Calculated properties

## Li3Ti4O8 in Cm
DFT (r2SCAN) results
unit cell volume: 276.0 Å³
number of formula units Z: 2
volume per atom: 9.200 Å³

## Pd5Ag2Sn in I4/mmm
DFT (r2SCAN) results
unit cell volume: 256.3 Å³
number of formula units Z: 2

## SiGe₇N₁₆ in No. 148
PET-OMat-S (machine-learned potential) results
unit cell volume (hexagonal axes): 626.9 Å³
number of formula units Z: 3

## PbSnSe₂ in No. 8
rVV10 results
unit cell volume (Z = 2): 242.6 Å³

## Mg2Cd3S2Te3 in Imm2
PET-MAD-S 1.6+D3(BJ) (machine-learned potential) results
unit cell volume: 590.7 Å³
number of formula units Z: 2

## Cs2AuScCl6 in P-3m1
DFT-PBEsol results
unit cell volume: 284.4 Å³
number of atoms in the cell: 10
volume per atom: 28.44 Å³

## Cu3SbTe2S2 in Cmm2
r2SCAN+D4 results
unit cell volume (Z = 2): 370.9 Å³

## Na₂H₂F₃(HF₂) in No. 12
hybrid DFT (HSE06) results
unit cell volume (Z = 2): 227.6 Å³